First-principles data

Compound	Symmetry	Functional	Remark	Result
tetragonal BaIr2GaP (barium iridium gallium phosphide)	#107	r2SCAN	-	elastic stiffness constant C11 206 GPa; elastic stiffness constant C12 77.2 GPa; elastic stiffness constant C13 49.8 GPa; elastic stiffness constant C33 72.4 GPa; elastic stiffness constant C44 45.7 GPa; elastic stiffness constant C66 94.3 GPa
orthorhombic intermetallic Ni3Ir	#65	r2SCAN	-	elastic stiffness constant C44 164 GPa; elastic stiffness constant C55 86.0 GPa; elastic stiffness constant C66 165 GPa
Na7In3Se8	P-1	r2SCAN+rVV10	-	elastic stiffness constant C11 30.5 GPa; elastic stiffness constant C12 17.9 GPa; elastic stiffness constant C13 20.1 GPa; elastic stiffness constant C22 48.6 GPa; elastic stiffness constant C23 21.2 GPa; elastic stiffness constant C33 51.6 GPa
cubic Sr4ZnTi3O12 (strontium zinc titanium oxide)	#229	r2SCAN	-	elastic stiffness constant C11 280 GPa; elastic stiffness constant C12 95.6 GPa; elastic stiffness constant C44 87.5 GPa
orthorhombic intermetallic Zr4Ru3Ir	#47	r2SCAN	-	elastic stiffness constant C44 85.3 GPa; elastic stiffness constant C55 68.1 GPa; elastic stiffness constant C66 68.6 GPa
Y4P2Se	R-3m	r2SCAN+rVV10	-	elastic stiffness constant C11 140 GPa; elastic stiffness constant C12 35.7 GPa; elastic stiffness constant C13 42.1 GPa; elastic stiffness constant C33 128 GPa; elastic stiffness constant C44 36.7 GPa; elastic stiffness constant C14 15.1 GPa
orthorhombic LaNiGe2 (lanthanum nickel germanide)	#63	r2SCAN	-	elastic stiffness constant C44 69.3 GPa; elastic stiffness constant C55 51.9 GPa; elastic stiffness constant C66 65.5 GPa
monoclinic Ti4NbN5 (titanium niobium nitride)	#12	r2SCAN	-	elastic stiffness constant C11 520 GPa; elastic stiffness constant C12 206 GPa; elastic stiffness constant C13 181 GPa; elastic stiffness constant C22 541 GPa; elastic stiffness constant C23 152 GPa; elastic stiffness constant C33 573 GPa
CsHSO4	P21/c	r2SCAN	-	elastic stiffness constant C11 37.8 GPa; elastic stiffness constant C12 9.5 GPa; elastic stiffness constant C13 12.8 GPa; elastic stiffness constant C22 32.3 GPa; elastic stiffness constant C23 16.9 GPa; elastic stiffness constant C33 25.6 GPa
CdZn4Te4S	Imm2	r2SCAN+rVV10 and r2SCAN	-	elastic stiffness constant C11 92.4 GPa; elastic stiffness constant C12 26.5 GPa; elastic stiffness constant C13 44.8 GPa; elastic stiffness constant C22 91.6 GPa; elastic stiffness constant C23 44.1 GPa; elastic stiffness constant C33 74.1 GPa
monoclinic intermetallic IrPt2Ga8	#12	r2SCAN	-	elastic stiffness constant C46 -17.1 GPa
monoclinic Ca2LaRuO6 (calcium lanthanum ruthenium oxide)	#7	r2SCAN and HSE06	-	elastic stiffness constant C44 67.8 GPa; elastic stiffness constant C55 54.3 GPa; elastic stiffness constant C66 75.5 GPa; elastic stiffness constant C15 -2.1 GPa; elastic stiffness constant C25 14.7 GPa; elastic stiffness constant C35 -14.1 GPa
ε-NbN	P63/mmc	r2SCAN	-	elastic stiffness constant C11 424 GPa; elastic stiffness constant C12 180 GPa; elastic stiffness constant C13 330 GPa; elastic stiffness constant C33 369 GPa; elastic stiffness constant C44 147 GPa
YRuGa2	P21/m	r2SCAN	-	elastic stiffness constant C11 207 GPa; elastic stiffness constant C12 102 GPa; elastic stiffness constant C13 68.9 GPa; elastic stiffness constant C22 156 GPa; elastic stiffness constant C23 68.5 GPa; elastic stiffness constant C33 146 GPa
monoclinic Ba2Cu5Si4 (barium copper silicide)	#12	r2SCAN	elastically unstable	elastic stiffness constant C11 123 GPa; elastic stiffness constant C12 35.2 GPa; elastic stiffness constant C13 48.6 GPa; elastic stiffness constant C22 133 GPa; elastic stiffness constant C23 41.6 GPa; elastic stiffness constant C33 112 GPa
tetragonal VMoO5 (vanadium molybdenum oxide)	#85	r2SCAN+U+rVV10	-	elastic stiffness constant C16 1.5 GPa